Calculated properties

| crystal | space group | method | remark | total spin moment [μB/formula unit] |
|---|---|---|---|---|
| Fe5 Si1 Zn2 | Cmmm | r²SCAN | not the ground state | 9.83 |